At the the study of adsorption in BEEF-vdW (on RPBE's structures) level, the (010) surface of HfZr5N3 (space group Cmmm) shows a standard deviation σ_BEEF of the binding energy of adsorbed CO of 0.20 eV.

At the r²SCAN+rVV10 level, Cs3Np2OCl10 (space group I4/mmm, No. 139) shows a modulus of the Np atomic spin moment with SO coupling of 2.00 Bohr magnetons.

At the DFT-r2SCAN level, CsK2F3 (space group P-3m1, No. 164) shows a volume of 21.4 Å3/atom.

According to r²SCAN+DMFT at 600 K with a fixed double counting, paramagnetic, VFeRuGe (space group F-43m, No. 216) (double counting: fixed, bands: r2scan, kelvin: 600) has a PM-state E_gap (DMFT) of 0.0 eV, a largest long-lived local moment along one axis in paramagnetic DMFT of 0.99 Bohr magnetons and a largest unscreened (instantaneous) local moment along one axis within DMFT of 1.87 Bohr magnetons.

At the DFT-r2SCAN level, Pd5Pt2Zn4 (space group C2/m, No. 12) shows a mean imaginary part of the interband dielectric function from 800 to 2500 nm of 36.

At the r²SCAN+rVV10 level, Rb2LuScS4 (space group P-3m1, No. 164) shows an E_above_hull of 4 meV atom⁻¹, a cohesive energy Ec of 4.92 eV/atom and a density of 4.34 g/cm^3.

At the r²SCAN shifted to the HSE06 gap level, Sr2NiNpS5 (space group Cmc2_1, No. 36) shows a refractive index n along [100] at λ = 589 nm of 2.86, a RI at 589 nm (along b) of 2.67 and a refractive index for 589 nm light polarised parallel to the c-axis of 2.53.

According to DFT-r2SCAN, SrPd2Sb (space group Pnma) has a mean imaginary part of the interband dielectric function from 800 to 2500 nm of 15.

According to DFT-r2SCAN, BaSrCu2Se2F2 (space group P4mm, No. 99) has an electron density-of-states effective mass of 0.33 m0, an effective density of states in the conduction band at 300 K of 4.7e+18 cm⁻³, an energy of the next conduction band above the lowest one of 0.04 eV, a hole effective mass mp* of 1.0 m0, a hole density-of-states effective mass of 3.7 m0 and an effective valence band density of states (300 K) of 1.8e+20 cm⁻³.

At the DFT-r2SCAN level, Hg4ZnSe4Te (space group Imm2, No. 44) (+2% biaxial strain in the (001) plane) shows an a-axis length of 4.432 Å, a b-axis lattice constant of 4.458 Å, a lattice parameter c of 30.04 Å, a density of 7.337 g/cm^3, a mean nearest-neighbour distance of 2.655 Å and a shortest Hg–X distance (X in the first shell) of 2.687 Å.

According to DFT-PBEsol, the (110) surface of CuGeP2 (space group I-42d) (3.7 Å film) has an E_vac − EF of 5.33 eV.

At the RPA+ on r²SCAN's orbitals level, Pt migration by the interstitial mechanism in ZnTe (zinc-blende, charge 0) (remark: this method missed its lab check) shows a three-dimensional diffusion barrier of 0.55 eV.